crystal & symmetry & functional & Curie-Weiss temperature θ$_{CW}$ [K] & expt. \\
\hline
Ti$_{2}$SnTaO$_{8}$ & Cmmm & r2SCAN+U & 107 & - \\
spinel Ni$_{2}$GeO$_{4}$ & - & r2SCAN+U & 7.2 & Curie-Weiss temperature -15 K (spinel) \\
FeGa2Se3S & P1 & DFT-r2SCAN & -25 & - \\
Rb$_{2}$Mn$_{3}$Se$_{4}$ & Ibam & DFT-r2SCAN & -1400 & - \\